Calculated properties

SrPdIn2 (Cmcm) was studied in r²SCAN, where its net magnetic moment equals 0.00 μB/formula unit. EuHg2Cd2 (P42/mnm) was studied in PBE+U (remark: another spin order may be lower), where its magnetic moment per formula unit equals 7.28 μB. BaNiSe2O8 (R-3) was studied in r²SCAN, where its magnetic moment per formula unit equals 2.00 μB. Within PBEsol, Co4MoTi (No. 166) (remark: another spin order may be lower) is found to have a total spin moment of 1.40 μB per formula unit.